First-principles data

1. NbWMo (C2/m): r2SCAN plasma frequency 7.12 eV, rms Fermi velocity ⟨v_F²⟩^(1/2) 8.33 ×10⁵ m/s, electrical resistivity times electron MFP 8.44 ×10⁻¹⁶ Ω m², lowest Drude plasma frequency 7.03 eV, max. plasma freq. 7.26 eV, ρ × λ (best axis) 8.29 ×10⁻¹⁶ Ω m²